Simulation summary

When V3MoN4 (space group P-6m2, hexagonal) is calculated with DFT-LDA, the N(E) within ~0.2 eV of EF is 0.332 states/eV per atom.

When Cu3AsSe4 (space group P-43m, cubic) (uniaxial [001] strain of -2%) is calculated with MVS, the N(E) within ~0.2 eV of EF is 0.301 states/eV per atom.

We ran HISS on TiIn3 (space group I4/mmm, tetragonal) and found that its N(E) within ~0.2 eV of EF is 0.338 states/eV per atom and its average band velocity magnitude at EF is 6.794 10⁵ m/s.

When V2GaC MAX phase is calculated with HISS, the N(E) within ~0.2 eV of EF is 0.409 states/eV per atom.